monoclinic LiAg3Ru2O6 [C2/m] | GGA-PBE | largest atomic moment 1.03 μB | magnetisation 0.00 T | size of the spin polarisation at Fermi level 0.0 % | lead of parallel spins over the best other order -6 meV per magnetic atom
K2TaNbO6 [P4mm], -2% biaxial strain in the (001) plane | GGA-PBE (remark: doubtful) | hole mass (harmonic mean over directions) 1.681 m_e
Ti2RuCu [P4mm] | GGA-PBE | density of states within about 0.2 eV of the Fermi level 0.961 states/eV per atom | mean Fermi velocity 2.668 10⁵ m/s
RbClF2 [R-3m] | r2SCAN+rVV10 | calculated band gap 3.93 eV
tetragonal ZnBeSe2 [I-42d] | r2SCAN+rVV10 | density 4.93 g/cm³ | energy above competing phases 9 meV/atom | cohesive energy 3.62 eV/atom
antifluorite Rb2Te [Fm-3m] | r²SCAN | volume 52.2 Å³/atom
cubic strontium germanate [Pm-3m] | r²SCAN | density-of-states mass of the electrons 0.18 mₑ | electron mass in the lightest direction 0.19 mₑ | electron mass in the heaviest direction 0.19 mₑ | density-of-states mass of the holes 4.75 mₑ | hole mass in the lightest direction 1.72 mₑ | hole mass in the heaviest direction 1.72 mₑ
rhombohedral TmZrPd4Sn2 [R-3m] | GGA-PBE | energy of formation -0.81 eV/atom
Sb2Se2Te [R3m], sheet, 1 layer | PET-MAD-S 1.6+D3(BJ) (machine-learned potential) | cleavage energy 0.37 J/m2
body-centered cubic vanadium | GGA-PBEsol | phonon-limited resistivity at 300 K 25.4 μΩ cm; vs expt.: resistivity = 20.1 μΩ cm (bcc, 300 K, recommended, pure, corrected for thermal expansion)
SiC: 4H-SiC with 1 C, 1 N and 1 O added, and 2 Si removed, structure 39e164 | PBEsol | energy from the start -0.16 eV
trigonal CaAs2O6 [P-31m] | r2SCAN+rVV10 | lowest optical vibration 200 cm⁻¹ | highest vibration at Γ, with the longitudinal shift 791 cm⁻¹ | total width of the hyperbolic ranges 272 cm⁻¹
TiCuGa2 [P4/mmm] | r2SCAN+rVV10 | volume 14.1 Å³/atom
tetragonal ordered ZnS0.5Se0.5 [P-4m2], biaxial ε_∥ = -1%, (001) plane | GGA-PBEsol | lattice constant a 3.844 Å | lattice constant c 5.556 Å | density 4.891 g/cm³ | mean distance to the nearest neighbour 2.350 Å | shortest distance from S to its first shell of neighbours 2.329 Å | longest distance from S to its first shell of neighbours 2.329 Å
orthorhombic Hf3SiO8 [Cmmm] | GGA-PBEsol | mean electronic relative permittivity 4.596 | long-wavelength refractive index (mean over directions) 2.144
rhombohedral Co3CrO8H4 [R3] | r2SCAN+rVV10 | net moment 0.19 μB/atom
NiAs-type PtSn [P63/mmc], -3.6% biaxial strain in the (0001) plane | CHGNet 0.3.0 (machine-learned potential) (remark: doubtful: it relaxed to a cell whose proportions differ from the given one's by over 8%) | energy relative to the unstrained cell 15.78 meV/atom | mean in-plane stress, positive in tension -3.172 GPa
orthorhombic silicon disulfide, biaxial ε_∥ = +0.8%, (001) plane | PBE+D3(BJ) | static permittivity 5.4
cubic ZrCo4Al [F-43m] | r²SCAN | density 7.52 g/cm³ | energy above competing phases 79 meV/atom | cohesive energy 4.96 eV/atom | states at Fermi level 1.18 per eV per atom
Rb2SnF6 [Fm-3m] | PBEsol, harmonic | lowest optical phonon at Γ (negative if imaginary) by PBEsol -43 cm⁻¹ | highest phonon at Γ without the LO shift by PBEsol 546 cm⁻¹ | lowest phonon among the waves that double the cell (negative if imaginary) by PBEsol -38 cm⁻¹ | most imaginary phonon (negative, or 0 if there is none) by PBEsol -43 cm⁻¹ | top of the phonon spectrum by PBEsol 569 cm⁻¹ | frequency of the octahedra's tilt by PBEsol (negative if imaginary) -43 cm⁻¹
YGe2 [Cmcm] | r²SCAN | bulk modulus 79 GPa
cubic NbVCo4 [F-43m] | LDA | density 9.27 g/cm³ | states at Fermi level 1.80 per eV per atom
orthorhombic manganese hexafluorosilicate [Pnn2] | r2SCAN+U (remark: the magnetic order is undecided) | net moment 0.62 μB/atom
hexagonal MoCrC2 [P-6m2] | PBEsol, fully quasi-harmonic | mean linear thermal expansion at 300 K in the full quasi-harmonic approximation by PBEsol 4.3 10⁻⁶/K
rhombohedral carbon oxysulfide [R3m] | r2SCAN+D4 | density 1.58 g/cm³
Dy2O2Te [I4/mmm] | r²SCAN | energy of formation -3.29 eV/atom
trigonal SrAlSiH [P3m1] | GLLB-SC | mean electron mass 0.32 m_e
spinel dilithium molybdate | GGA-PBEsol | mean electron mass 2.28 m_e
InNbCl6 [P312] | r2SCAN+rVV10 with independent particles and HSE06's gap, at long wavelengths | long-wave birefringence by independent particles 1.779 | long-wave refractive index by independent particles 3.31
tetragonal Sr2GeP4 [I-42d] | r²SCAN | hole mass in the heaviest direction 2.048 mₑ | holes' distance to the next band at their edge 0.70 eV | complexity factor of the electrons 3.8
TaW7 [Im-3m] | MACE-MPA-0 (machine-learned potential) | volume 16.3 Å³/atom
orthorhombic ScTh2PS4 [Pmc21] | r²SCAN | density 6.27 g/cm³ | cohesive energy 5.96 eV/atom